Calculated properties

According to DFT-HSE06, a statistically disordered mixed crystal of BP1−xAsx (x = 0.246) [F-43m, cubic] has a computed fundamental gap including spin–orbit effects of 1.88 eV and a computed bowing parameter b of the energy gap of 0.11 eV.

According to r²SCAN+rVV10, Sc2SbTe [R-3m] has a computed fundamental gap including spin–orbit effects of 0.00 eV.

According to DFT-r2SCAN, rhombohedral Hf3Zr9O4 [R32, rhombohedral] has a computed fundamental gap including spin–orbit effects of 0.00 eV.

At the DFT-r2SCAN level, Au4SnSb [P1] shows a computed fundamental gap including spin–orbit effects of 0.00 eV.

At the DFT-r2SCAN level, orthorhombic RbMnHfS3 [Cmcm, orthorhombic] shows a computed fundamental gap including spin–orbit effects of 0.00 eV.

At the DFT-HSE06 level, LaSbAs2 [Cm] shows a computed fundamental gap including spin–orbit effects of 0.00 eV.

At the DFT-HSE06 level, a statistically disordered mixed crystal of (ScxIn1−x)2Ge2O7 (x = 0.35) [C2/m, monoclinic] (remark: The cell didn't keep the structure that is given, since the atoms of one kind of site moved 0.09 Å together, so its values are those of a distorted form) shows a computed fundamental gap including spin–orbit effects of 4.46 eV.

According to DFT-HSE06, a random alloy of Sb2S2.25Se0.75 [Pnma] has a computed fundamental gap including spin–orbit effects of 1.67 eV, a computed lowest direct bandgap of 1.85 eV and a computed bowing parameter b of the energy gap of 0.14 eV.

According to DFT-HSE06, a statistically disordered mixed crystal of SrxCa1−xTa2O6 (x = 0.75) [Pnma, orthorhombic] has a computed fundamental gap including spin–orbit effects of 4.91 eV and a computed bowing parameter b of the energy gap of -0.01 eV.

According to DFT-HSE06, Cu6SnWS8 [P-4m2] has a computed fundamental gap including spin–orbit effects of 0.60 eV.

At the DFT-r2SCAN level, tetragonal MoFeRhPt [I-4m2, tetragonal] shows a computed fundamental gap including spin–orbit effects of 0.00 eV.

At the DFT-r2SCAN level, Li4Ce3USe8 [R-3m] shows a computed fundamental gap including spin–orbit effects of 0.16 eV.